DFT results

AgBaSF (P4/nmm) by r2SCAN + SOC -> valence-band spin splitting 0.00 meV, α (VB spin splitting) 0.00 eV Å, spin-orbit-induced spin splitting in the conduction band 0.00 meV, conduction-band spin-splitting coefficient α 0.00 eV Å
BaLaAgS3 (Cmcm), (001) surface, ending in half a plane of BaAgS over S by r2SCAN+rVV10 -> E_surf 0.79 J/m2
SrBaCs2Te2F2 (P4mm) by DFT (LDA) -> volume 30.0 Å3/atom
Ga3Zn5 (Cmmm) by DFT (r2SCAN) -> Zn 3d PDOS at E_F (states/eV/Zn atom) 0.010, Ga 4s PDOS at E_F (states/eV/Ga atom) 0.093, Ga 4p PDOS at E_F (states/eV/Ga atom) 0.32
LiTlSe2 (I-42d), (110) surface, 6.3 Å film by DFT (r2SCAN) -> CBM depth below vacuum 4.39 eV
InAlAgLa (F-43m) by DFT (PBEsol) -> minimum optical phonon frequency ω_min at the Γ point (imaginary modes negative) 96.06 1/cm
Al2Zn15Y2 (R-3m) by DFT (r2SCAN) -> imaginary dielectric function ε_2 (interband only) at 0.5 eV 52, imaginary dielectric function ε_2 (interband only) at 0.75 eV 43, imaginary dielectric function ε_2 (interband only) at 1 eV 42, imaginary dielectric function ε_2 (interband only) at 1.25 eV 38, imaginary dielectric function ε_2 (interband only) at 1.5 eV 39, imaginary dielectric function ε_2 (interband only) at 2 eV 40
Ga12AuLa4 (Im-3m) by DFT (r2SCAN) -> unscreened free-carrier plasma energy ħω_p 3.92 eV, energy of the lowest plasmon mode 13.42 eV, plasmonic figure of merit −ε′/ε″ at 633 nm 0.47, solar absorptance α_s (opaque) 31 %, luminous transmittance of a 10 nm thick film 16 %, average imaginary part of the interband relative permittivity (800–2500 nm) 59